Computed values

Ni2Mo3O8 (P63mc) | r2SCAN+U | bulk modulus 193 GPa
GdNi3 intermetallic (R-3m) | DFT (r2SCAN) | bulk modulus 139 GPa
YHSe (P-6m2) | DFT (r2SCAN) | bulk modulus 87 GPa
ScRh3Ge2 (scandium rhodium germanide) (P6mm) | DFT (r2SCAN) | bulk modulus 161 GPa